Simulation summary

1. Y3CS (C2), spin-orbit: if heavy: isotropic Eliashberg theory in r2SCAN isotropic Eliashberg Tc (r2SCAN, SOC-corrected where applicable) 0.0 K
2. TaWB2 (Pmc21), spin-orbit: if heavy: Eliashberg theory (on r2SCAN's linear response, with PBEsol's spin-orbit correction) isotropic Eliashberg Tc (r2SCAN, SOC-corrected where applicable) 6.2 K, Tc (anisotropic Eliashberg, r2SCAN, any SOC correction included) 6.4 K, λe-ph 0.70, logarithmic average phonon frequency ω_log 23.1 meV, γ (r2SCAN, with SOC correction if any) 5.96 mJ/(mol K²), r2SCAN London penetration depth λL in the clean limit, including any SOC correction 47 nm